Simulation summary

- DyCoSi (Pnma): r2SCAN worst-axis ρ0λ 25.7 ×10⁻¹⁶ Ω m²